First-principles data

[PET-OMAD-S+D3(BJ) (machine-learned potential)] ordered Ga0.75In0.25N (space group Pmc21): volume of the unit cell (16 atoms) = 193.6 Å³
[r2SCAN] Al7P2As3Bi2 (space group R3m): volume of the unit cell (hexagonal axes, 42 atoms) = 1028 Å³
[PET-OMAD-S (machine-learned potential)] HfV3Ga2C2 (space group P3m1): volume of the unit cell (8 atoms) = 100.8 Å³, volume per atom = 12.60 Å³
[r2SCAN] TbMn6GaGe5 (space group P-6m2): volume of the unit cell = 199.4 Å³, number of atoms in the cell = 13
[r2SCAN] Ta4Rh2C (space group Fd-3m): volume of the unit cell = 1680 Å³, number of formula units Z = 16
[r2SCAN+U] Cr2GeO5 (space group I41/amd): volume of the unit cell = 369.3 Å³, number of formula units Z = 4
[MACE-MPA-0+D3(BJ) (machine-learned potential)] KBe4As3 (space group P4/mmm): volume of the unit cell = 131.8 Å³, number of atoms in the cell = 8
[PET-OMAD-S (machine-learned potential)] Mg2Si (space group Pnma): volume of the unit cell = 232.2 Å³, number of formula units Z = 4
[SevenNet-l3i5 (machine-learned potential)] TaVS5 (space group I4mm): volume of the unit cell = 446.2 Å³, number of formula units Z = 2, volume per atom = 31.87 Å³
[SevenNet-l3i5 (machine-learned potential)] Ti2S3Te (space group R-3m): volume of the unit cell (hexagonal axes, 36 atoms) = 779.6 Å³, volume per atom = 21.65 Å³
[PET-OMat-S (machine-learned potential)] AlWN2 (space group Imm2): volume of the unit cell (Z = 2) = 77.11 Å³
[r2SCAN] ordered SnS0.875Se0.125 (space group P2/m): volume of the unit cell = 396.9 Å³, number of atoms in the cell = 16
[AM05] GaAl4N2As3 (space group I-4m2): volume of the unit cell = 336.0 Å³, number of atoms in the cell = 20, volume per atom = 16.80 Å³
[r2SCAN] Sc2Ta2W3Re2 (space group I4/mmm): volume of the unit cell (18 atoms) = 316.8 Å³
[PET-OMAD-S (machine-learned potential)] SrMoS4 (space group I41/amd): volume of the unit cell (Z = 4) = 673.1 Å³, volume per atom = 28.05 Å³
[r2SCAN] Li2EuScF8 (space group I-4): volume of the unit cell (Z = 2) = 274.1 Å³